Calculated properties

At the r²SCAN level, trigonal Ni2ScCaAs2 (P-3m1) shows a unit-cell volume of 105.4 Å³ and a number of atoms in the cell of 6. At the SevenNet-0+D3(BJ) (machine-learned potential) level, triclinic Sn3Al2SiO11 (P1) shows a unit cell volume of 251.8 Å³, a number of atoms in the cell of 17 and a volume per atom of 14.81 Å³. According to vdW-DF-cx, alpha-MnAs (P63/mmc) has a cell volume of 59.80 Å³, a number of formula units Z of 2 and a volume per atom of 14.95 Å³. At the r²SCAN level, orthorhombic Sn4Mg4Sr3 (Immm) shows a volume of the conventional unit cell of 624.6 Å³ and a number of atoms in the cell of 22. According to r²SCAN, ScTiN2 (P4/mmm) has a unit cell volume of 41.63 Å³ and a number of formula units Z of 1. At the PBEsol level, tetragonal ordered In0.25Ga0.25Al0.5N (P-42m) shows a volume of the unit cell of 94.60 Å³ and a number of atoms in the cell of 8. According to r2SCAN+D4, GdRh (Pm-3m) has a cell volume V of 40.50 Å³, a number of atoms in the cell of 2 and a volume per atom of 20.25 Å³. According to HSE06, WRuNi2Ge2 (P4mm) has a unit-cell volume of 79.71 Å³ and a number of atoms in the cell of 6. According to PBEsol, tetragonal ordered In0.5Ga0.25Al0.25As (P-4m2) has a cell volume V (8 atoms) of 203.1 Å³. At the HISS level, tetragonal PdNiCo4Y6 (I4/mmm) shows a unit-cell volume (24 atoms) of 503.6 Å³. According to r²SCAN, Y4AsSbBi2 (P2/m) has a volume of the conventional unit cell of 234.9 Å³, a number of formula units Z of 1 and a volume per atom of 29.36 Å³. At the AM05 level, griceite (LiF) shows a volume of the unit cell of 65.92 Å³, a number of atoms in the cell of 8 and a volume per atom of 8.240 Å³. According to r2SCAN+U+rVV10, trigonal TiNa2Cl6 (P-3m1) has a unit-cell volume of 642.9 Å³ and a number of formula units Z of 3. At the r²SCAN level, orthorhombic V2CdO6 (Amm2) shows a unit cell volume of 309.9 Å³ and a number of atoms in the cell of 18. At the r²SCAN level, YbMo6S8 (R-3) shows a cell volume V (hexagonal axes) of 825.8 Å³ and a number of atoms in the cell of 45. At the LDA level, hexagonal LiKRbP (P63mc) (remark: doubtful: it relaxed to a cell whose proportions differ from the given one's by over 8%) shows a volume of the unit cell of 217.8 Å³ and a number of atoms in the cell of 8.